Within r²SCAN+rVV10, MgXe2 (space group P4/nmm, No. 129) is found to have a formation energy from the elements of 0.19 eV/atom.
H(i) in ZnIn2Te3Se (space group P1, No. 1) (at the chemical potential limit most favorable to the defect) was studied in r²SCAN+rVV10 with HSE06 band edges, where its E_form at the VBM (q = +1) equals 0.73 eV and its E_form at the VBM (q = -1) equals 3.01 eV.
Nb2NiAl3 (space group P63/mmc) (-1.2% biaxial strain in the (10-10) plane) was studied in DFT-r2SCAN, where its c-axis length equals 7.694 angstrom, its density ρ equals 6.217 g cm⁻³, its mean NN distance equals 2.543 angstrom, its smallest first-neighbour distance of nickel equals 2.426 angstrom, its longest Ni bond length in the first coordination shell equals 2.438 angstrom and its ε⊥ (normal to the (10-10) plane) equals 0.645 %.
Within DFT-r2SCAN, Sc3MoN4 (space group I-43m, No. 217) is found to have a calculated Eg of 1.05 eV.